Calculated properties

Sr₂OsH₆ (strontium osmium hydride) (No. 225) was studied in r²SCAN+rVV10, where its Raman scattering efficiency of the strongest peak in the 1500–3000 cm⁻¹ range equals 265.8 10⁻⁹ per cm and steradian.